DFT results

[PBEsol] Cu3Ni2Pd4Sn3 in P3m1, trigonal: unit-cell volume = 174.0 Å³, number of formula units Z = 1
[non-SCC DFTB (tight binding)] beta-cristobalite O2Si in I-42d, tetragonal: unit-cell volume (Z = 4) = 169.0 Å³
[r²SCAN+rVV10] CuPSr in P6_3/mmc, hexagonal: unit-cell volume (Z = 2) = 122.6 Å³
[PET-OMAD-S (machine-learned potential)] BaMg3Se4 in Pm-3m: unit-cell volume = 203.4 Å³, number of formula units Z = 1, volume per atom = 25.43 Å³